{"formula": "AcOBr", "sg": "P4/nmm", "case": "at 300 K", "xc": "r2SCAN", "lattice thermal conductivity (a) [W/(m K)]": 6.7, "lattice thermal conductivity (b) [W/(m K)]": 6.7, "lattice thermal conductivity (c) [W/(m K)]": 1.5}
{"formula": "dhcp Co", "sg": "P63/mmc", "measured": "Co (α (hexagonal), P63/mmc): shear modulus = 82 GPa; Co (α, hcp, P63/mmc): Young's modulus = 203 GPa", "xc": "r2SCAN", "shear modulus [GPa]": 106, "Young's modulus [GPa]": 274}
{"formula": "Mg₂Ag₃In (101̄0) surface", "sg": "P3̄m1, trigonal", "case": "slab thickness = 16.2 Å", "xc": "vdW-DF3-opt1", "work function [eV]": 3.9}
{"formula": "YCuGa6", "sg": "P4/mmm", "xc": "r2SCAN", "formation energy [eV/atom]": -0.3}
{"formula": "Mg₂PuOsO₈", "sg": "Cmmm, orthorhombic", "xc": "HSE06", "computed band gap [eV]": 1.3}
{"formula": "Cu₆TaVTe₈", "sg": "P4̄m2, tetragonal", "case": "+3% (110) biaxial strain", "xc": "PBEsol", "computed smallest direct gap [eV]": 0.755}
{"formula": "SrLaI₂Br₂", "sg": "C2/c, monoclinic", "xc": "r2SCAN+rVV10", "quadrupole coupling size (La) [MHz]": 40.6, "highest NQR line (La) [MHz]": 8.56, "field gradient Vzz (I) [×10²¹ V/m²]": 6.82, "field gradient's asymmetry (I)": 0.29, "quadrupole coupling size (I) [MHz]": 113, "highest NQR line (I) [MHz]": 33.5}
{"formula": "CsKHgO2", "sg": "I4mm", "xc": "PBEsol", "remark": "without LO-TO splitting", "highest zone-center phonon [cm-1]": 618}
{"formula": "Sc₄SbAsSe₂", "sg": "P2/m, monoclinic", "xc": "r2SCAN", "electrons per atom (filled shells, Sc 3d)": 1.9, "band centre from the Fermi level (filled shells, Sc 3d) [eV]": -3.09, "electrons per atom (filled shells, Sb 5s)": 1.6, "band centre from the Fermi level (filled shells, Sb 5s) [eV]": -10.12, "electrons per atom (filled shells, Sb 5p)": 4.0, "band centre from the Fermi level (filled shells, Sb 5p) [eV]": -3.11}
{"formula": "Ti₄N", "sg": "Pm3̄m, cubic", "xc": "r2SCAN", "interband ε2 (0.5 eV)": 80, "interband ε2 (0.75 eV)": 41, "interband ε2 (1 eV)": 32, "interband ε2 (1.25 eV)": 29, "interband ε2 (1.5 eV)": 21, "interband ε2 (2 eV)": 19}
{"formula": "Ca₂Pd₆Si (101̄4) surface", "sg": "R3̄m, rhombohedral", "xc": "r2SCAN", "surface energy [J/m2]": 1.4}
{"formula": "BaMgAgZn2", "sg": "Imm2", "xc": "r2SCAN", "formation energy [eV/atom]": -0.2}